Calculated properties

At the r2SCAN meta-GGA level, CaMgRuH6 in F-43m shows an electron density of states mass of 1.5 m_e, an effective density of conduction states at 300 K of 4.6e+19 per cm³, a distance to the next conduction band of 2.21 eV, a hole mass of 7.7 m_e, a hole density of states mass of 31 m_e and an effective density of valence states at 300 K of 4.3e+21 per cm³.
According to r2SCAN+rVV10, C7H6FNS in P-1, triclinic has an electron density of states mass of 5.2 m_e, an effective density of conduction states at 300 K of 3e+20 per cm³, a distance to the next conduction band of 0.06 eV, a hole mass of 2.0 m_e, a hole density of states mass of 2.8 m_e and an effective density of valence states at 300 K of 1.2e+20 per cm³.
According to r2SCAN+rVV10, C10H14N2O4 in P-1, triclinic has an electron density of states mass of 3.6 m_e, an effective density of conduction states at 300 K of 1.7e+20 per cm³, a distance to the next conduction band of 0.22 eV, a hole mass of 5.6 m_e, a hole density of states mass of 5.3 m_e and an effective density of valence states at 300 K of 3e+20 per cm³.
At the r2SCAN+U level, Li4FeNbO6 in C2 shows an electron density of states mass of 11 m_e, an effective density of conduction states at 300 K of 9.2e+20 per cm³, a distance to the next conduction band of its spin of 0.02 eV, a hole mass of 4.6 m_e, a hole density of states mass of 6.5 m_e and an effective density of valence states at 300 K of 4.1e+20 per cm³.
According to r2SCAN meta-GGA, LiZrPdAl in F-43m, cubic has an electron density of states mass of 2.8 m_e, an effective density of conduction states at 300 K of 1.2e+20 per cm³, a distance to the next conduction band of 0.79 eV, a hole mass of 0.88 m_e, a hole density of states mass of 4.7 m_e and an effective density of valence states at 300 K of 2.6e+20 per cm³.
At the r2SCAN+U+rVV10 level, NaAgMn2Br6 in R3 shows an electron density of states mass of 0.23 m_e, an effective density of conduction states at 300 K of 2.8e+18 per cm³, a distance to the next conduction band of its spin of 0.56 eV, a distance to the conduction bottom of the other spin of 0.03 eV, a hole mass of 3.0 m_e and a hole density of states mass of 2.8 m_e.
According to r2SCAN+rVV10, KPbNpCl6 in P-31c, trigonal has an electron density of states mass of 23 m_e, an effective density of conduction states at 300 K of 2.8e+21 per cm³, a distance to the next conduction band of its spin of 0.00 eV, a hole density of states mass of 19 m_e, an effective density of valence states at 300 K of 2.2e+21 per cm³ and a distance to the next valence band of its spin of 0.00 eV.
According to r2SCAN meta-GGA, Sr4LaO(BO3)3 in Cm, monoclinic has an electron density of states mass of 0.60 m_e, an effective density of conduction states at 300 K of 1.2e+19 per cm³, a distance to the next conduction band of 0.78 eV, a hole mass of 5.1 m_e, a hole density of states mass of 5.7 m_e and an effective density of valence states at 300 K of 3.4e+20 per cm³.
At the r2SCAN+U level, nickel gallate in Imma, orthorhombic shows an electron density of states mass of 0.28 m_e, an effective density of conduction states at 300 K of 3.7e+18 per cm³, a distance to the next conduction band of its spin of 1.76 eV, a hole mass of 2.2 m_e, a hole density of states mass of 5.1 m_e and an effective density of valence states at 300 K of 2.8e+20 per cm³.
At the r2SCAN+U level, V(PO4)(OH) in C2/c, monoclinic shows an electron density of states mass of 2.4 m_e, an effective density of conduction states at 300 K of 9.5e+19 per cm³, a distance to the next conduction band of its spin of 0.07 eV, a distance to the conduction bottom of the other spin of 0.84 eV, a hole mass of 11 m_e and a hole density of states mass of 16 m_e.
According to r2SCAN+U+rVV10, BaCa2MnCl8 in P2/m, monoclinic has an electron density of states mass of 2.2 m_e, an effective density of conduction states at 300 K of 8e+19 per cm³, a distance to the next conduction band of its spin of 0.08 eV, a distance to the conduction bottom of the other spin of 0.03 eV, a hole mass of 3.6 m_e and a hole density of states mass of 2.9 m_e.
At the r2SCAN+U level, Na2FeInO4 in P2/m, monoclinic shows an electron density of states mass of 7.1 m_e, an effective density of conduction states at 300 K of 4.8e+20 per cm³, a distance to the next conduction band of its spin of 0.40 eV, a hole mass of 1.9 m_e, a hole density of states mass of 6.3 m_e and an effective density of valence states at 300 K of 4e+20 per cm³.